First-principles data

Na2PaUO6 (P21/c) / HSE06 / theoretical band gap: 3.89 eV
RuIn3 (P4_2/mnm), -2.4% strain applied along the [100] axis / MVS (remark: doubtful: the k-points may have missed a band edge, or a crossing of bands) / theoretical band gap: 0.17 eV
H4B2O4 (P21/c) / PBE0 / theoretical band gap: 7.19 eV
Ba3MoO6 (C2/m) / HSE06 / theoretical band gap: 3.31 eV